Calculated properties

r2SCAN gives CuV₄S₈ in F4̄3m a magnetization of 0.27 T and an electron spin polarisation at εF of 81 %. r2SCAN+rVV10 predicts that Fr₂CuBrCl₃ in I4mm has a magnetization of 0.052 T and an electron spin polarisation at εF of -100 %.